DFT results

We ran HSE06 on Rb2K3F5 (C2/m) and found that its computed band-gap energy is 7.56 eV.
We ran HSE06 on CsSbF6 (R-3) and found that its computed band-gap energy is 7.85 eV.
We ran PBEsol on Rb2TiBr4Cl2 (I4/mmm) and found that its computed band-gap energy is 1.37 eV.
We ran HSE06 on MnSrO2I (Cmcm) and found that its computed band-gap energy is 3.58 eV.
We ran PBEsol0 on Ruddlesden-Popper barium orthostannate (I4/mmm) (+1.5% shear, axes [001] and [100]) and found that its computed band-gap energy is 5.35 eV.
When CeCaTl2Se4 (P2/m) is calculated with HSE06, the computed band-gap energy is 0.83 eV.
We ran HSE06 on samarium manganite (Pnma) (remark: 4f levels left out) and found that its computed band-gap energy is 1.73 eV.
When Ca4DyO10B3 (Cm) is calculated with HSE06 (remark: 4f levels left out), the computed band-gap energy is 6.23 eV.